Simulation summary

Formula & Symmetry & System & Theory & Remark & Result \\
\hline
GeTiO$_3$ & P4mm, no. 99 & at a pressure of 8 GPa & OFR2 & - & volume 11 Å³/atom \\
Cu$_2$AgAu$_3$ & P4/mmm, no. 123 & - & r2SCAN meta-GGA & - & mean Bader basin volume (Cu) 10.9 Å³; mean Bader basin volume (Ag) 15.8 Å³; mean Bader basin volume (Au) 18.4 Å³ \\
Mg$_6$ZnGa$_2$ & Immm, no. 71 & - & r2SCAN meta-GGA & - & width of hyperbolic range 0.00 eV; mean interband ε2 from 800 to 2500 nm 28 \\
Ba$_2$Rh$_2$Ga$_3$ & P2$_1$/c, no. 14 & - & r2SCAN meta-GGA & - & states at the Fermi level per eV per atom of its element (Ba 5d) 0.69; states at the Fermi level per eV per atom of its element (Rh 4d) 0.44; states at the Fermi level per eV per atom of its element (Ga 4s) 0.047; states at the Fermi level per eV per atom of its element (Ga 4p) 0.56 \\
Pt0.25Pd0.75Ge & Pnma & random alloy & r2SCAN meta-GGA & - & volume 16 Å³/atom \\
Rb3SmP2S8 & P21 & (10-2) surface, ending in S over 2 S, from the bulk band edges & HSE06 hybrid DFT & 4f levels left out & surface ionization energy 5.6 eV \\
Zr$_6$CN$_2$ & P$\bar{3}$1m, no. 162 & - & r2SCAN meta-GGA & - & magnetisation 0.16 T; spin polarisation at Fermi level 8 % \\
Nb3Mn & Immm & - & PBEsol+DMFT at 600 K with a fixed double counting & - & magnetic ions' share of the states at the poorer edge of the gap by DMFT, taken as 0 if there is no gap or a wide band sets it 0.00 % \\